Computed values

At the a test of r2SCAN+U's magnetic order (no splitting calculated) level, NaLi₂Ni(CO₃)(PO₄) (#4) (remark: not an altermagnet) shows a mean altermagnetic splitting in HSE06 of 0.000 eV.

At the a test of r2SCAN's magnetic order (no splitting calculated) level, Ba4Mn2TaSbO11F (Cmc21) (remark: not an altermagnet) shows a mean altermagnetic splitting in HSE06 of 0.000 eV.